First-principles data

double perovskite NaGdMgWO6 was studied in r²SCAN, where its largest phonon frequency in the Brillouin zone equals 897 cm⁻¹, its ωLO,max at Γ equals 894 cm⁻¹, its DOS-weighted average phonon frequency ωav equals 352 cm⁻¹, its Debye temperature from the first moment of the phonon density of states equals 676 K, its largest phonon DOS gap equals 18 cm⁻¹ and its ZPVE equals 65.6 meV per atom.

cubic CoPt7 in Fm-3m, #225 was studied in r²SCAN, where its largest phonon frequency in the Brillouin zone equals 205 cm⁻¹, its DOS-weighted average phonon frequency ωav equals 126 cm⁻¹, its Debye temperature from the first moment of the phonon density of states equals 241 K, its largest phonon DOS gap equals 0 cm⁻¹, its ZPVE equals 23.4 meV per atom and its specific heat at constant volume at 298 K equals 0.135 kJ/(kg K).

Within r²SCAN, Bi2CdGeO6 in Pbcn is found to have a largest phonon frequency in the Brillouin zone of 780 cm⁻¹ and an ωLO,max at Γ of 780 cm⁻¹.

Within r²SCAN, trigonal Ba3Sc2MoO9 in P-3m1, #164 is found to have a largest phonon frequency in the Brillouin zone of 791 cm⁻¹, a DOS-weighted average phonon frequency ωav of 305 cm⁻¹, a Debye temperature from the first moment of the phonon density of states of 584 K, a largest phonon DOS gap of 141 cm⁻¹, a ZPVE of 56.7 meV per atom and a specific heat at constant volume at 298 K of 0.410 kJ/(kg K).

cubic Bi3Al5S12 in Ia-3d, #230 was studied in r²SCAN, where its largest phonon frequency in the Brillouin zone equals 504 cm⁻¹, its DOS-weighted average phonon frequency ωav equals 229 cm⁻¹, its Debye temperature from the first moment of the phonon density of states equals 439 K, its largest phonon DOS gap equals 0 cm⁻¹, its ZPVE equals 42.6 meV per atom and its specific heat at constant volume at 298 K equals 0.385 kJ/(kg K).

hexagonal MgIn2P2 in P63/mmc, #194 was studied in r²SCAN (remark: may be too low, without LO-TO splitting), where its largest phonon frequency in the Brillouin zone equals 320 cm⁻¹.

orthorhombic Li2NiO2 was studied in r2SCAN+U, where its largest phonon frequency in the Brillouin zone equals 741 cm⁻¹, its ωLO,max at Γ equals 741 cm⁻¹, its DOS-weighted average phonon frequency ωav equals 418 cm⁻¹, its Debye temperature from the first moment of the phonon density of states equals 801 K, its largest phonon DOS gap equals 0 cm⁻¹ and its ZPVE equals 77.7 meV per atom.

Within r²SCAN, triclinic GdRuO4 in P-1, #2 is found to have a largest phonon frequency in the Brillouin zone of 764 cm⁻¹, an ωLO,max at Γ of 762 cm⁻¹, a DOS-weighted average phonon frequency ωav of 345 cm⁻¹, a Debye temperature from the first moment of the phonon density of states of 663 K, a largest phonon DOS gap of 15 cm⁻¹ and a ZPVE of 64.2 meV per atom.

rhombohedral RbPt2S3 in R-3m, #166 was studied in r²SCAN, where its largest phonon frequency in the Brillouin zone equals 366 cm⁻¹, its DOS-weighted average phonon frequency ωav equals 202 cm⁻¹, its Debye temperature from the first moment of the phonon density of states equals 387 K, its largest phonon DOS gap equals 83 cm⁻¹, its ZPVE equals 37.5 meV per atom and its specific heat at constant volume at 298 K equals 0.237 kJ/(kg K).

perovskite InCrO3 was studied in r2SCAN+U, where its largest phonon frequency in the Brillouin zone equals 707 cm⁻¹, its ωLO,max at Γ equals 701 cm⁻¹, its DOS-weighted average phonon frequency ωav equals 368 cm⁻¹, its Debye temperature from the first moment of the phonon density of states equals 706 K, its largest phonon DOS gap equals 0 cm⁻¹ and its ZPVE equals 68.5 meV per atom.

Within r2SCAN+rVV10, cubic In7AlSb8 in F-43m, #216 is found to have a largest phonon frequency in the Brillouin zone of 292 cm⁻¹, an ωLO,max at Γ of 291 cm⁻¹, a DOS-weighted average phonon frequency ωav of 127 cm⁻¹, a Debye temperature from the first moment of the phonon density of states of 245 K, a largest phonon DOS gap of 86 cm⁻¹ and a ZPVE of 23.7 meV per atom.

Within r²SCAN, Mg4GeSi in P4/mmm is found to have a largest phonon frequency in the Brillouin zone of 353 cm⁻¹, a DOS-weighted average phonon frequency ωav of 213 cm⁻¹, a Debye temperature from the first moment of the phonon density of states of 409 K, a largest phonon DOS gap of 0 cm⁻¹, a ZPVE of 39.7 meV per atom and a specific heat at constant volume at 298 K of 0.688 kJ/(kg K).

rhombohedral BaY3(BO3)4 in R32, #155 was studied in r²SCAN (remark: may be too low, without LO-TO splitting), where its largest phonon frequency in the Brillouin zone equals 1290 cm⁻¹.

Within r²SCAN, 3R-calcium digermanide is found to have a largest phonon frequency in the Brillouin zone of 248 cm⁻¹, a DOS-weighted average phonon frequency ωav of 164 cm⁻¹, a Debye temperature from the first moment of the phonon density of states of 315 K, a largest phonon DOS gap of 0 cm⁻¹, a ZPVE of 30.6 meV per atom and a specific heat at constant volume at 298 K of 0.381 kJ/(kg K).

ThNF in R-3m was studied in r²SCAN, where its largest phonon frequency in the Brillouin zone equals 632 cm⁻¹, its ωLO,max at Γ equals 629 cm⁻¹, its DOS-weighted average phonon frequency ωav equals 282 cm⁻¹, its Debye temperature from the first moment of the phonon density of states equals 540 K, its largest phonon DOS gap equals 0 cm⁻¹ and its ZPVE equals 52.4 meV per atom.

Within r²SCAN, monoclinic Rb2Gd4Cu4S9 in C2/m, #12 is found to have a largest phonon frequency in the Brillouin zone of 334 cm⁻¹, an ωLO,max at Γ of 331 cm⁻¹, a DOS-weighted average phonon frequency ωav of 164 cm⁻¹, a Debye temperature from the first moment of the phonon density of states of 315 K, a largest phonon DOS gap of 27 cm⁻¹ and a ZPVE of 30.5 meV per atom.

Within r2SCAN+rVV10, tetragonal KBa4Bi3O in I4/mcm, #140 is found to have a largest phonon frequency in the Brillouin zone of 322 cm⁻¹, an ωLO,max at Γ of 320 cm⁻¹, a DOS-weighted average phonon frequency ωav of 100 cm⁻¹, a Debye temperature from the first moment of the phonon density of states of 192 K, a largest phonon DOS gap of 123 cm⁻¹ and a ZPVE of 18.7 meV per atom.

tetragonal NaEuCu2F8 in I422, #97 was studied in r²SCAN, where its largest phonon frequency in the Brillouin zone equals 562 cm⁻¹, its ωLO,max at Γ equals 562 cm⁻¹, its DOS-weighted average phonon frequency ωav equals 255 cm⁻¹, its Debye temperature from the first moment of the phonon density of states equals 488 K, its largest phonon DOS gap equals 44 cm⁻¹ and its ZPVE equals 47.4 meV per atom.

Within r²SCAN, trigonal TiSnGeO6 in P-31c, #163 is found to have a largest phonon frequency in the Brillouin zone of 767 cm⁻¹, an ωLO,max at Γ of 767 cm⁻¹, a DOS-weighted average phonon frequency ωav of 410 cm⁻¹, a Debye temperature from the first moment of the phonon density of states of 787 K, a largest phonon DOS gap of 12 cm⁻¹ and a ZPVE of 76.3 meV per atom.

tetragonal YNiB4 in I4/mmm, #139 was studied in r²SCAN, where its largest phonon frequency in the Brillouin zone equals 1135 cm⁻¹, its DOS-weighted average phonon frequency ωav equals 485 cm⁻¹, its Debye temperature from the first moment of the phonon density of states equals 931 K, its largest phonon DOS gap equals 28 cm⁻¹, its ZPVE equals 90.3 meV per atom and its specific heat at constant volume at 298 K equals 0.508 kJ/(kg K).

Within r2SCAN+rVV10, Ag(AsF6)2 in P-1 is found to have a largest phonon frequency in the Brillouin zone of 781 cm⁻¹, an ωLO,max at Γ of 781 cm⁻¹, a DOS-weighted average phonon frequency ωav of 337 cm⁻¹, a Debye temperature from the first moment of the phonon density of states of 646 K, a largest phonon DOS gap of 83 cm⁻¹ and a ZPVE of 62.6 meV per atom.

Na2RuO3 in C2/c was studied in r²SCAN, where its largest phonon frequency in the Brillouin zone equals 629 cm⁻¹, its ωLO,max at Γ equals 629 cm⁻¹, its DOS-weighted average phonon frequency ωav equals 334 cm⁻¹, its Debye temperature from the first moment of the phonon density of states equals 640 K, its largest phonon DOS gap equals 26 cm⁻¹ and its ZPVE equals 62.0 meV per atom.

CuCoPdO4 in Imma was studied in r2SCAN+U, where its largest phonon frequency in the Brillouin zone equals 640 cm⁻¹, its ωLO,max at Γ equals 629 cm⁻¹, its DOS-weighted average phonon frequency ωav equals 388 cm⁻¹, its Debye temperature from the first moment of the phonon density of states equals 745 K, its largest phonon DOS gap equals 12 cm⁻¹ and its ZPVE equals 72.2 meV per atom.

NASICON-type KHf2(PO4)3 was studied in r²SCAN, where its largest phonon frequency in the Brillouin zone equals 1234 cm⁻¹, its ωLO,max at Γ equals 1234 cm⁻¹, its DOS-weighted average phonon frequency ωav equals 471 cm⁻¹, its Debye temperature from the first moment of the phonon density of states equals 903 K, its largest phonon DOS gap equals 365 cm⁻¹ and its ZPVE equals 87.5 meV per atom.